Formula  Functional  Remark  Result
film of γ-AgI(100) on chalcopyrite CuInTe2(001), lattice match 3  DFT-HSE06  not checked against measurements  valence band lineup (film measured from the substrate) -0.63 eV; conduction band lineup (film measured from the substrate) 0.80 eV
P3121 GeO2(01-11) on Ia-3 Lu2O3(100), fit 2  r2SCAN+rVV10 with HSE06 band edges  -  valence band lineup (film measured from the substrate) -2.50 eV; conduction band lineup (film measured from the substrate) -2.78 eV
film of zinc-blende BeTe(110) on tetragonal Si3Ge(112) [diamond structure (110)], lattice match 3  r2SCAN+rVV10 with HSE06 band edges  this method missed its lab check  valence band lineup (film measured from the substrate) -0.55 eV; conduction band lineup (film measured from the substrate) 1.01 eV
I-42d AgInTe2(001) on F-43m CdTe(100), fit 2  r2SCAN+rVV10 with HSE06 band edges  not checked against measurements  valence band lineup (film measured from the substrate) 0.35 eV; conduction band lineup (film measured from the substrate) -0.14 eV
film of cubic GaAs(111)B on cubic AlP(111)A, lattice match 3  r2SCAN+rVV10 with dielectric-dependent hybrid r2SCAN band edges  not checked against measurements  valence band lineup (film measured from the substrate) 1.31 eV
film of half-Heusler LiZnN(110) on α-AlAsO4(01-12)  r2SCAN+rVV10 with HSE06 band edges  -  valence band lineup (film measured from the substrate) 3.95 eV; conduction band lineup (film measured from the substrate) -0.381 eV
film of aragonite-type LaBO3(011) on monoclinic NiPS3(001)  r2SCAN+rVV10 with HSE06 band edges  -  valence band lineup (film measured from the substrate) 0.48 eV; conduction band lineup (film measured from the substrate) 4.22 eV
film of cubic PbTe(110) on monoclinic LaTaO4(100)  r2SCAN+rVV10 with HSE06 band edges  -  valence band lineup (film measured from the substrate) 3.02 eV; conduction band lineup (film measured from the substrate) -1.60 eV
film of TiSi2-type RuAl2(101) on tetragonal ZrO2(001)  r2SCAN+rVV10 with HSE06 band edges  -  valence band lineup (film measured from the substrate) 4.70 eV; conduction band lineup (film measured from the substrate) -0.40 eV
film of chalcopyrite MgGeAs2(001) on cubic CdS(100)  r2SCAN+rVV10  not checked against measurements  valence band lineup (film measured from the substrate) 0.84 eV; conduction band lineup (film measured from the substrate) 0.54 eV
P21/c HfO2(10-1) on Fm-3m AgBr(110)  r2SCAN+rVV10 with HSE06 band edges  -  valence band lineup (film measured from the substrate) -1.55 eV; conduction band lineup (film measured from the substrate) 2.17 eV
film of cubic CaO(100) on cubic ZnS(100)  r2SCAN+rVV10 with HSE06 band edges  -  valence band lineup (film measured from the substrate) -1.16 eV; conduction band lineup (film measured from the substrate) 0.75 eV
film of half-Heusler NdPdBi(110) on tetragonal ZnCN2(110)  r2SCAN+rVV10 with HSE06 band edges  4f levels left out  valence band lineup (film measured from the substrate) 2.85 eV; conduction band lineup (film measured from the substrate) -1.86 eV
film of rhombohedral Fe2O3(10-11) on monoclinic InTaO4(010)  r2SCAN+rVV10 with HSE06 band edges  -  valence band lineup (film measured from the substrate) 1.06 eV; conduction band lineup (film measured from the substrate) -0.86 eV
film of orthorhombic ScAlN2(010) [wurtzite (10-10)] on InSe(0001) [P-6m2]  r2SCAN+rVV10 with HSE06 band edges  -  valence band lineup (film measured from the substrate) 0.34 eV; conduction band lineup (film measured from the substrate) 3.45 eV
film of SiC(110) [F-43m] on orthorhombic RuSb2(110)  r2SCAN+rVV10 with HSE06 band edges  -  valence band lineup (film measured from the substrate) -1.29 eV; conduction band lineup (film measured from the substrate) 0.42 eV
film of tetragonal ZnGeAs2(110) on cubic ZnSe(110)  r2SCAN+rVV10 with dielectric-dependent hybrid r2SCAN band edges  not checked against measurements  valence band lineup (film measured from the substrate) 1.22 eV; conduction band lineup (film measured from the substrate) -0.56 eV
Pn-3m Cu2O(111) on Fm-3m ZrO2(111)  r2SCAN+rVV10 with HSE06 band edges  -  valence band lineup (film measured from the substrate) 2.34 eV; conduction band lineup (film measured from the substrate) -0.704 eV
R-3m Sb2Te2Se(0001) on P42/nmc ZrO2(101)  r2SCAN+rVV10 with HSE06 band edges  -  valence band lineup (film measured from the substrate) 3.47 eV; conduction band lineup (film measured from the substrate) -2.01 eV
film of SnSe(010) [Cmcm] on rhombohedral NaNO3(11-20)  r2SCAN+rVV10 with HSE06 band edges  -  valence band lineup (film measured from the substrate) 3.81 eV; conduction band lineup (film measured from the substrate) -0.833 eV
film of cubic ErAuSn(110) on tetragonal AlInAs2(112) [zincblende (110)]  r2SCAN+rVV10 with HSE06 band edges  4f levels left out  valence band lineup (film measured from the substrate) 0.91 eV; conduction band lineup (film measured from the substrate) -0.46 eV
film of orthorhombic CsO(011) on orthorhombic InOF(100)  r2SCAN+rVV10 with HSE06 band edges  -  valence band lineup (film measured from the substrate) 3.23 eV; conduction band lineup (film measured from the substrate) 3.31 eV
film of orthorhombic TcP3(100) on cubic AlAs(111)A  r2SCAN+rVV10 with HSE06 band edges  -  valence band lineup (film measured from the substrate) 0.34 eV; conduction band lineup (film measured from the substrate) -0.69 eV
film of tetragonal Pb2ZrTiO6(110) [perovskite (100)] on cubic BaZrO3(100)  r2SCAN+rVV10 with HSE06 band edges  -  valence band lineup (film measured from the substrate) 0.704 eV